Calculated properties

Zn2SSe in P3m1; Stillinger-Weber (force field); unit cell volume (4 atoms): 85.70 Å³; volume per atom: 21.42 Å³
Sr$_{4}$Pt in Cmce, orthorhombic; r2SCAN+rVV10; conventional cell volume (20 atoms): 902.2 Å³
BaCuNiGa in R3m, rhombohedral; r2SCAN; unit-cell volume (hexagonal axes): 262.9 Å³; number of formula units Z: 3
defect chalcopyrite cadmium indium telluride in I$\bar{4}$, tetragonal; r2SCAN+rVV10; unit-cell volume: 493.8 Å³; number of atoms in the cell: 14; volume per atom: 35.27 Å³
MgZn$_{4}$S$_{5}$ in I$\bar{4}$m2, tetragonal; PBEsol; volume of the unit cell: 396.9 Å³; number of formula units Z: 2; volume per atom: 19.84 Å³
RbTlBr$_{4}$ in I4$_{1}$/a, tetragonal; r2SCAN+rVV10; volume of the unit cell (Z = 4): 890.9 Å³
Fe12Pt2SiGe in I4/mmm; MACE-MPA-0 (machine-learned potential); volume of the unit cell: 396.7 Å³; number of formula units Z: 2; volume per atom: 12.40 Å³
K$_{2}$MgCdAs$_{2}$ in P$\bar{4}$m2, tetragonal; PET-OMAD-S (machine-learned potential); unit cell volume: 158.7 Å³; number of formula units Z: 1
Zr5Zn3 in Cmmm; r2SCAN; conventional cell volume: 314.2 Å³; number of atoms in the cell: 16
HfVNiSi2 in I-4m2; MACE-MPA-0 (machine-learned potential); unit-cell volume: 145.6 Å³; number of atoms in the cell: 10; volume per atom: 14.56 Å³
EuB$_{12}$H$_{12}$ in P31c, trigonal; r2SCAN; cell volume: 480.0 Å³; number of formula units Z: 2
Zr$_{4}$CoHg in I422, tetragonal; PBE; cell volume V (Z = 2): 244.6 Å³
CaZn$_{2}$Si in R$\bar{3}$m, rhombohedral; BEEF-vdW; cell volume (hexagonal axes): 250.4 Å³; number of formula units Z: 3
PuB12 in Fm-3m; PBEsol+D3(BJ)-ATM; cell volume (52 atoms): 401.2 Å³; volume per atom: 7.715 Å³
CdZn$_{3}$Te$_{4}$ in Amm2, orthorhombic; MACE-MPA-0 (machine-learned potential); unit-cell volume: 504.6 Å³; number of formula units Z: 2
Li$_{2}$SnTe$_{3}$ in Imm2, orthorhombic; vdW-DF-C09; volume of the unit cell: 388.1 Å³; number of formula units Z: 2
InNbO$_{4}$ (indium niobate) in Cmmm, orthorhombic; SevenNet-l3i5 (machine-learned potential); volume of the conventional unit cell: 154.7 Å³; number of formula units Z: 2
Ru2Ge3 in P-4c2; rev-vdW-DF2; volume of the conventional unit cell: 308.4 Å³; number of atoms in the cell: 20
La$_{3}$TaO$_{7}$ in C222$_{1}$, orthorhombic; PBEsol0; conventional cell volume (44 atoms): 650.6 Å³; volume per atom: 14.79 Å³
WNi$_{6}$Al in P4/mmm, tetragonal; r2SCAN; unit cell volume (8 atoms): 90.32 Å³; volume per atom: 11.29 Å³
wurtsalt ZnZrN$_{2}$; LDA; unit cell volume: 47.37 Å³; number of atoms in the cell: 4; volume per atom: 11.84 Å³
MgZn6O7 in Imm2; LDA; unit cell volume: 318.5 Å³; number of formula units Z: 2
SnHg$_{4}$S$_{2}$Te$_{3}$ in Cm, monoclinic; r2SCAN; unit cell volume: 578.9 Å³; number of formula units Z: 2; volume per atom: 28.94 Å³
ordered AlP$_{0.25}$Sb$_{0.75}$ in Pmm2, orthorhombic; PBEsol; cell volume: 214.6 Å³; number of atoms in the cell: 8; volume per atom: 26.82 Å³